BiSr₄As₂ (I4̄2d) by r2SCAN+rVV10 -> elastic constant (C11) 69.5 GPa, elastic constant (C12) 21.7 GPa, elastic constant (C13) 17.2 GPa, elastic constant (C33) 86.9 GPa, elastic constant (C44) 14.7 GPa, elastic constant (C66) 7.3 GPa
ordered Hf₂.₅Ti₀.₅In₂ (P4/mmm) by r2SCAN -> elastic constant (C11) 195 GPa, elastic constant (C12) 55.8 GPa, elastic constant (C13) 76.1 GPa, elastic constant (C33) 160 GPa, elastic constant (C44) 81.0 GPa, elastic constant (C66) 23.3 GPa
Nb₂Ti₃Zr₂ (C2/m) by r2SCAN -> elastic constant (C44) 25.8 GPa, elastic constant (C55) 22.3 GPa, elastic constant (C66) 26.2 GPa, elastic constant (C15) -11.2 GPa, elastic constant (C25) 17.9 GPa, elastic constant (C35) 1.3 GPa
Ag₂K₂GeS₄ (Fddd) by r2SCAN -> elastic constant (C11) 54.1 GPa, elastic constant (C12) 14.8 GPa, elastic constant (C13) 22.4 GPa, elastic constant (C22) 34.5 GPa, elastic constant (C23) 14.2 GPa, elastic constant (C33) 38.9 GPa
LaPdIn (P-62m) by r2SCAN -> elastic constant (C11) 106 GPa, elastic constant (C12) 57.0 GPa, elastic constant (C13) 74.5 GPa, elastic constant (C33) 96.3 GPa, elastic constant (C44) 37.9 GPa
Zn₅NbTi₆ (Cmmm) by r2SCAN -> elastic constant (C44) 87.1 GPa, elastic constant (C55) 80.4 GPa, elastic constant (C66) 1.1 GPa
CrNb2Te4 (C2/m) by r2SCAN -> elastic constant (C44) 43.0 GPa, elastic constant (C55) 27.8 GPa, elastic constant (C66) 27.6 GPa, elastic constant (C15) -10.3 GPa, elastic constant (C25) 13.0 GPa, elastic constant (C35) -0.2 GPa
C₁₂H₁₂Br₃N₂Sb (P1̄) by r2SCAN+rVV10 -> elastic constant (C11) 44.6 GPa, elastic constant (C12) 28.9 GPa, elastic constant (C13) 3.4 GPa, elastic constant (C22) 39.7 GPa, elastic constant (C23) 6.9 GPa, elastic constant (C33) 14.2 GPa
Ni₂La₅Ge (I4/mcm) by r2SCAN -> elastic constant (C11) 72.7 GPa, elastic constant (C12) 47.9 GPa, elastic constant (C13) 37.8 GPa, elastic constant (C33) 74.1 GPa, elastic constant (C44) 8.7 GPa, elastic constant (C66) 17.7 GPa
GaLaSe₃ (C2/m) by r2SCAN+rVV10 -> elastic constant (C46) 1.6 GPa
Ga₃ZnNi₄Y₂ (P4̄m2) by r2SCAN -> elastic constant (C11) 141 GPa, elastic constant (C12) 90.8 GPa, elastic constant (C13) 118 GPa, elastic constant (C33) 139 GPa, elastic constant (C44) 50.4 GPa, elastic constant (C66) 41.8 GPa
Al₃ZnSr₂ (Cm) by r2SCAN -> elastic constant (C11) 89.9 GPa, elastic constant (C12) 22.7 GPa, elastic constant (C13) 17.1 GPa, elastic constant (C22) 99.9 GPa, elastic constant (C23) 27.3 GPa, elastic constant (C33) 87.7 GPa
AlZnIr₂Ni₂Ti₂ (P4̄m2) by r2SCAN -> elastic constant (C11) 261 GPa, elastic constant (C12) 168 GPa, elastic constant (C13) 196 GPa, elastic constant (C33) 254 GPa, elastic constant (C44) 118 GPa, elastic constant (C66) 129 GPa
InAg₂Mg (Fm3̄m) by r2SCAN -> elastic constant (C11) 89.9 GPa, elastic constant (C12) 75.3 GPa, elastic constant (C44) 56.2 GPa
In₂Y₄O (P2₁/m) by r2SCAN -> elastic constant (C46) -3.3 GPa
C₈H₁₀Cl₂O₄Pb₂ (P2₁/c) by r2SCAN+rVV10 -> elastic constant (C11) 63.2 GPa, elastic constant (C12) 20.1 GPa, elastic constant (C13) 19.3 GPa, elastic constant (C22) 40.0 GPa, elastic constant (C23) 18.2 GPa, elastic constant (C33) 35.3 GPa
WCr4 (I4/m) by r2SCAN -> elastic constant (C16) -28.5 GPa
Rb₂PdN₂O₄Cl₂ (Cmce) by r2SCAN -> elastic constant (C44) 8.9 GPa, elastic constant (C55) 7.9 GPa, elastic constant (C66) 6.2 GPa
SrCa4S5 (C2/m) by r2SCAN -> elastic constant (C11) 106 GPa, elastic constant (C12) 39.5 GPa, elastic constant (C13) 32.2 GPa, elastic constant (C22) 111 GPa, elastic constant (C23) 26.8 GPa, elastic constant (C33) 118 GPa
K2CoV2O7 (P-421m) by r2SCAN+U and HSE06 -> elastic constant (C11) 80.0 GPa, elastic constant (C12) 39.8 GPa, elastic constant (C13) 27.4 GPa, elastic constant (C33) 47.0 GPa, elastic constant (C44) 16.5 GPa, elastic constant (C66) 25.7 GPa
Ge2VF8 (P-1) by r2SCAN+U+rVV10 -> elastic constant (C44) 16.7 GPa, elastic constant (C55) 6.7 GPa, elastic constant (C66) 4.3 GPa, elastic constant (C14) -1.6 GPa, elastic constant (C15) 0.1 GPa, elastic constant (C16) -2.7 GPa
Au₂Y₃Si₃ (Cmcm) by r2SCAN -> elastic constant (C44) 49.0 GPa, elastic constant (C55) 63.0 GPa, elastic constant (C66) 72.0 GPa
Re₂SrO₈ (P3̄m1) by r2SCAN+rVV10 -> elastic constant (C11) 74.7 GPa, elastic constant (C12) 24.7 GPa, elastic constant (C13) 18.9 GPa, elastic constant (C33) 24.3 GPa, elastic constant (C44) 20.6 GPa, elastic constant (C14) -22.1 GPa
InGa7N8 (Cm) by r2SCAN -> elastic constant (C44) 102 GPa, elastic constant (C55) 88.8 GPa, elastic constant (C66) 88.4 GPa, elastic constant (C15) 0.4 GPa, elastic constant (C25) 0.8 GPa, elastic constant (C35) 0.9 GPa